Calculated properties

Q: What does r2SCAN with HSE06 band edges give for a tin-on-bismuth antisite in BiSnSbO6 (space group P312, no. 149) (under the most favorable growth conditions for the defect) (remark: further charges may be stable)?
A: The formation energy (charge 0, Fermi level at VBM) is 1.91 eV and the formation energy (charge -1, Fermi level at VBM) is 3.89 eV.

Task: estimate the RS-DDH result for a neutral indium-on-phosphorus antisite (site 5 of 5) in In2Al6P5As3 (space group P3m1, no. 156) (supercell size: 48 atoms) (remark: doubtful: the moment doesn't fit the electron count, so bands are partly filled on this k-mesh).
Answer: calculated widest gap in the density of states around EF 0.739 eV, calculated E_gap (HOMO-LUMO) 0.000 eV, total magnetic moment per cell 1 μB and largest atomic spin magnetic moment 0.133 μB

Task: estimate the RPBE result for the (101) face of YCoSn (space group Pnma, no. 62).
Answer: energy of oxygen adsorption with the revised Perdew–Burke–Ernzerhof (RPBE) functional -1.884 eV

Q: What does DFT (r2SCAN) give for Ba4Ga6O12S (space group I-43m)?
A: The bulk modulus (K) is 77.9 GPa.

Q: What does DFT (r2SCAN) give for MgSc2HfS6 (space group R3)?
A: The C11 is 132 GPa, the C12 is 63.3 GPa, the C13 is 57.9 GPa, the C33 is 134 GPa, the C44 is 41.2 GPa and the C14 is -1.9 GPa.

Q: What does r2SCAN+U give for CoCr3(PO4)6 (space group P1, no. 1)?
A: The volume per atom is 12.3 Å³ per atom.

Task: estimate the DFT-LDA result for Mg3Y2CuAu (space group Amm2, no. 38).
Answer: E_form -0.34 eV atom⁻¹

Task: estimate the HSE06 with spin–orbit coupling result for CuHg2BS4 (space group I-4, no. 82).
Answer: ratio of electrical conductivity to relaxation time at 900 K without doping 0.0031 ×10¹⁸ per Ω m s

Task: estimate the DFT (r2SCAN) result for Sr2NiBiN (space group P4/mmm, no. 123).
Answer: plasma energy ħω_p 4.38 eV, rms Fermi velocity ⟨v_F²⟩^(1/2) 7.23 ×10⁵ m/s, product of resistivity and mean free path 20.3 ×10⁻¹⁶ Ω m², smallest intraband plasma frequency 1.06 eV, maximum plasma energy ħω_p 7.43 eV and ρ × λ (best axis) 7.19 ×10⁻¹⁶ Ω m²

Q: What does HSE06 with spin–orbit coupling give for conduction-band electrons in BaCO3 (space group R3m, no. 160)?
A: The peak τ-scaled power factor σS²/τ at 300 K is 6.8 ×10¹⁰ W/(m K² s), the peak τ-scaled power factor σS²/τ at 600 K is 15 ×10¹⁰ W/(m K² s) and the peak τ-scaled power factor σS²/τ at 900 K is 25 ×10¹⁰ W/(m K² s).

Q: What does DFT (r2SCAN) give for YMgO(BO3) (space group Pnma, no. 62)?
A: The average frequency weighted by the Y partial VDOS is 206 cm^-1, the average frequency weighted by the Mg partial VDOS is 275 cm^-1, the average frequency weighted by the B partial VDOS is 886 cm^-1 and the average frequency weighted by the O partial VDOS is 473 cm^-1.

Task: estimate the DFT (r2SCAN) result for AgCr2PaO8 (space group I-4m2, no. 119).
Answer: in-plane (ab) electron effective mass 4.4 mₑ and c-axis electron effective mass 0.92 mₑ

Q: What does PET-OMat-S (machine-learned potential) give for CuSn5Sb4 (space group I4/mmm, no. 139)?
A: The E_form is 0.08 eV atom⁻¹.

Task: estimate the EAM (force field) result for TiCo2Al2 (space group I4/mmm, no. 139).
Answer: lowest optical-branch frequency at the BZ center (negative for an imaginary mode) 105.8 cm^-1

Task: estimate the PET-OMat-S (machine-learned potential) result for Au2Ag4InSn3 (space group Amm2).
Answer: volume per atom 21.5 Å³ per atom

Task: estimate the rMS-RPBEl result for TiVGaAl (space group Pmmm, no. 47).
Answer: electronic density of states near the Fermi level (within about 0.2 eV) 0.636 states/eV per atom and average Fermi velocity 4.064 10⁵ m/s

Q: What does a dielectric-dependent hybrid with spin–orbit coupling give for SrZrO3/LaAl0.25Lu0.75O3 on KTaO3(001) (remark: this method failed a lab check: barrier for electrons)?
A: The band offset CBM(LaAl0.25Lu0.75O3) − CBM(SrZrO3) is 1.527 eV.

Q: What does DFT (r2SCAN) give for Ca3Ni7Ga2 (space group R-3m, no. 166) (remark: metallic, and in good metals electrons carry most of the heat)?
A: The bulk modulus divided by modulus of rigidity is 2.03, the P-wave velocity VP is 5.28 km/s, the transverse sound velocity is 2.88 km/s, the average sound speed v_avg is 3.21 km/s, the characteristic Debye temperature Θ is 387 K and the minimum lattice thermal conductivity κ_min is 1.0 W/mK.

Task: estimate the r2SCAN with HSE06 band edges result for As on Se's site in TlPt2Se3 (space group P-3m1) (in the growth that favours it most).
Answer: midgap formation energy 0.55 eV

Task: estimate the DFT (r2SCAN) result for Fe2PtPdNi4 (space group P4/mmm, no. 123).
Answer: electronic density of states near the Fermi level (within about 0.2 eV) 0.565 states/eV per atom, spin polarization ratio near the Fermi energy -54.21 %, largest atomic spin magnetic moment 3.382 μB and orbital magnetic moment μL of the most magnetic species 0.067 μB

Q: What does r2SCAN+rVV10 give for K2AgSnCl8 (space group P-1, no. 2)?
A: The convex hull distance ΔE_hull is 68 meV/atom, the atomization energy per atom is 3.00 eV atom⁻¹, the mass per unit volume is 2.86 g/cm³ and the formation energy with SOC is -1.420 eV atom⁻¹.

Task: estimate the r2SCAN+rVV10 result for C32H28MnO10 (space group P-1, no. 2).
Answer: intralayer electron effective mass 10 mₑ, DOS effective mass md* of the conduction band 6.8 mₑ, conduction band effective density of states Nc at 300 K 4.4e+20 cm⁻³, energy distance to the next-lowest conduction band with the same spin orientation 0.01 eV, hole DOS effective mass 14 mₑ and effective valence band density of states (300 K) 1.3e+21 cm⁻³

Task: estimate the DFT (r2SCAN) result for V5RuGe2 (space group P-4m2, no. 115) (remark: metallic, and in good metals electrons carry most of the heat).
Answer: electronic thermal conductivity from the Wiedemann–Franz law at 300 K 10 W/mK, bulk modulus divided by modulus of rigidity 1.78, P-wave velocity VP 6.94 km/s, transverse sound velocity 3.93 km/s, average sound speed v_avg 4.37 km/s, characteristic Debye temperature Θ 551 K and minimum lattice thermal conductivity κ_min 1.5 W/mK

Q: What does DFT (r2SCAN) give for BaSr2(BO3)2 (space group C2/m, no. 12)?
A: The shear modulus μ is 27.8 GPa, the Young's modulus of elasticity is 70.2 GPa, the Poisson's ratio σ is 0.26, the mass per unit volume is 4.47 g/cm³, the bulk modulus (K) is 39.8 GPa and the universal anisotropy factor AU is 4.4.

Q: What does DFT (r2SCAN) give for La2Si3 (space group P-1, no. 2)?
A: The La 5d electron count per atom (filled states) is 2.2, the EF-referenced center of mass of the occupied La 5d partial DOS is -2.31 eV, the La 4f electron count per atom (filled states) is 0.2, the EF-referenced center of mass of the occupied La 4f partial DOS is -1.55 eV, the Si 3p electron count per atom (filled states) is 2.8 and the EF-referenced center of mass of the occupied Si 3p partial DOS is -2.68 eV.

Task: estimate the DFT (r2SCAN) result for Sc3ZrAl2 (space group P4/mmm, no. 123).
Answer: magnitude of the Al quadrupole coupling constant 2.51 MHz and highest nuclear quadrupole resonance frequency of aluminum 0.754 MHz

Q: What does r2SCAN with spin–orbit coupling give for holes in NaCdAs (space group Pnma) (remark: The undoped crystal's own electrons and holes change the coefficient by 10 μV/K or more up to 10¹⁹ per cm³ at 300 K, up to 10¹⁹ at 600 K and up to 10²⁰ at 900 K, and the second set's often at heavier doping and lower temperature too. Those values, of which some even have their sign reversed, hang on the gap, and on giving electrons and holes the same relaxation time. r2SCAN can close a real gap. HSE06 gives these bands a gap of 0.14 eV)?
A: The Seebeck coefficient S at T = 300 K and doping concentration 1e+20 cm⁻³ is 131 μV/K and the Seebeck coefficient S at T = 300 K and doping concentration 1e+21 cm⁻³ is 44 μV/K.

Task: estimate the DD-RSH-CAM result for a lanthanum dopant on a barium site in Ba2MgBi2 (space group Cmc2_1, no. 36) (4a position with (x, y, z) = (0, 0.03, 0)) (remark: further charges may be stable).
Answer: (+/0) defect level above the top of the valence band 1.06 eV and (+/0) defect level below the bottom of the conduction band 0.00 eV

Q: What does DFT (r2SCAN) give for Sc2HfCu4Si4 (space group Immm)?
A: The mean ε2 over 800–2500 nm (interband only, no Drude term) is 24.

Q: What does r2SCAN+D3 give for B2 YIr (space group Pm-3m, no. 221)?
A: The local spin moment on Ir is 0.20 μB.

Q: What does DFT (r2SCAN) give for Zr2NbN3 (space group I4/mmm, no. 139)?
A: The E_form is -1.66 eV atom⁻¹.

Task: estimate the r2SCAN+rVV10 result for Pbcn V2C(110) on Fd-3m ScNi2(100).
Answer: work of separation 4.65 J/m^2, closest atomic contact across the interface 1.83 Å and Φ(V2C) − Φ(ScNi2) -0.55 eV